| Formula | Space group | System | Theory | Remark | Result |
|---|---|---|---|---|---|
| calcium yttrium aluminum silicide (CaYAl$_2$Si$_2$) | C2/m, monoclinic | - | SevenNet-0 (machine-learned potential) | - | elastic stiffness c44 23.01 GPa; Poisson's ratio ν$_H$ in the Hill approximation 0.314; polycrystalline longitudinal sound velocity 5.341 km/s; transverse elastic wave velocity in the polycrystal 2.782 km/s; Debye temperature (elastic) 334.3 K |
| K3Hg2PtO6 | C2/m | - | r²SCAN | - | volume magnetization μ$_{0M}$ 0.065 T; electron spin polarisation at ε$_F$ -98 % |
| zinc-blende SiGe | F-43m | vacancy of Si next to interstitial F, an ordered alloy | HSE | v_Si–F_i(+1) can rearrange into a lower defect | net spin magnetic moment m$_s$ at defect charge +1 0 μB |
| Na2Ni2NpSe4 | P-1 | - | r²SCAN | - | electron effective mass m* 2.50 m_0 |
| beta-Si$_3$N$_4$ | - | carbon substitutional on silicon next to an oxygen substitutional on nitrogen | PBE0 | - | transition level ε(+1/0) measured from the VBM 3.64 eV; transition level ε(0/-1) measured from the VBM 4.25 eV; transition level ε(-1/-2) measured from the VBM 5.02 eV |
| C$_{10}$H$_8$B$_2$N$_4$F$_4$ | C2/m, monoclinic | - | r2SCAN+rVV10 | - | E$_{form}$ -0.63 eV per atom |
| GdNi$_4$Ga$_2$Al intermetallic | R$\bar{3}$m, rhombohedral | - | SevenNet-0 (machine-learned potential) | - | Hill shear modulus 24.12 GPa; VRH-averaged elastic modulus E 67.35 GPa; elastic stiffness c11 172.2 GPa; elastic stiffness c12 107.6 GPa; elastic stiffness c13 77.46 GPa; elastic stiffness c33 127.5 GPa |
| lead zirconium oxide (PbZrO$_3$) | Amm2, orthorhombic | positive charge carriers (holes) | r2SCAN+SOC | - | (S²σ/τ)_max at T = 300 K 15 ×10¹⁰ W/(m K² s); (S²σ/τ)_max at T = 600 K 40 ×10¹⁰ W/(m K² s); (S²σ/τ)_max at T = 900 K 64 ×10¹⁰ W/(m K² s) |
| V$_2$CuSn intermetallic | P4/mmm, tetragonal | - | r²SCAN | - | N_3d(E$_F$) of V in states/(eV·V atom) 0.56; N_3d(E$_F$) of Cu in states/(eV·Cu atom) 0.088; N_5s(E$_F$) of Sn in states/(eV·Sn atom) 0.023; N_5p(E$_F$) of Sn in states/(eV·Sn atom) 0.19 |
| V$_2$Ir$_2$Ge$_7$Si$_2$ | Imm2, orthorhombic | - | HSE | - | computed minimum direct energy gap 0.98 eV; ρ 6.90 g cm⁻³; ΔE vs. competing phases 166 meV atom⁻¹ |
| BaCaAg2In2 | P-3m1 | - | r²SCAN | - | imaginary part of the interband dielectric function at 0.5 eV 35; imaginary part of the interband dielectric function at 0.75 eV 25; imaginary part of the interband dielectric function at 1 eV 33; imaginary part of the interband dielectric function at 1.25 eV 22; imaginary part of the interband dielectric function at 1.5 eV 20; imaginary part of the interband dielectric function at 2 eV 12 |
| magnesium mercury telluride (MgHgTe$_2$) | Pmn2$_1$, orthorhombic | +0.75% uniaxial strain along [010] | PBEsol+D3 | - | electron effective mass m* 0.08 m_0 |
| cubic lanthanum monosulfide (100) deposited on orthorhombic iron diphosphide (101) | - | - | r2SCAN+rVV10 with HSE06 band edges | this method failed a lab check: a barrier's change between two metals on one substrate | φ$_{Bn}$ 0.905 eV; φ$_{Bp}$ 0.709 eV |
| zirconium aluminum phosphide (Zr$_3$AlP) | Cmcm, orthorhombic | - | PET-MAD-S 1.6 (machine-learned potential) | - | E$_{form}$ -0.86 eV per atom |
| Fe2MnPd | Fm-3m | - | GGA-PBEsol | doubtful | magnetic moment 2.01 μB per atom |
| Fe$_2$Co$_2$Al$_7$ intermetallic | C2/m, monoclinic | (0 1 0) surface plane, 3.7 Å film | HSE03 | doubtful | electron work function 4.29 eV |